DFT results

| Compound | Space group | Method | Result |
|---|---|---|---|
| orthorhombic ThSeF₂ | Pmmn, orthorhombic | DFT (r2SCAN) | volume of the conventional unit cell (Z = 2) 138.8 Å³; volume per atom 17.35 Å³ |
| orthorhombic LaHg₂F₇ | Imm2, orthorhombic | DFT (r2SCAN) | unit cell volume 273.2 Å³; number of formula units Z 2 |